Simulation summary

Cu₂O₄Zn₃ (I4̄2m)
functional: DFT (r2SCAN)
unit-cell volume: 218.5 Å³
number of atoms in the cell: 18
volume per atom: 12.14 Å³

BiCu₂K₄Sb (Amm2)
functional: DFT (r2SCAN)
unit-cell volume: 532.1 Å³
number of formula units Z: 2

CV₂ (P3̄m1)
functional: MACE-MPA-0 (machine-learned potential)
unit-cell volume: 32.68 Å³
number of formula units Z: 1
volume per atom: 10.89 Å³

Au₂Ga₁₃ (P1̄)
functional: DFT (r2SCAN)
unit-cell volume (15 atoms): 275.6 Å³

Fe₂Ga (I4/mcm)
functional: DFT (PBEsol)
unit-cell volume: 149.7 Å³
number of formula units Z: 4
volume per atom: 12.47 Å³

Al₂InP₃ (Imm2)
functional: DFT (r2SCAN)
unit-cell volume: 264.5 Å³
number of atoms in the cell: 12
volume per atom: 22.04 Å³

AgLaOTe (P4/nmm)
functional: DFT (r2SCAN)
unit-cell volume (8 atoms): 179.1 Å³

BeCa₂MnO₅ (Cmc2₁)
functional: r2SCAN+U
unit-cell volume (Z = 4): 383.0 Å³